{"formula": "TlCd2AsTe", "sg": "#156", "xc": "r2SCAN with spin-orbit coupling", "E_g (r2SCAN+SOC) [eV]": 0.41}
{"formula": "PtK6Te2", "sg": "#225", "xc": "r2SCAN with spin-orbit coupling", "E_g (r2SCAN+SOC) [eV]": 1.18}
{"formula": "CsAu3S2", "sg": "P-3m1", "xc": "r2SCAN with spin-orbit coupling", "E_g (r2SCAN+SOC) [eV]": 1.94}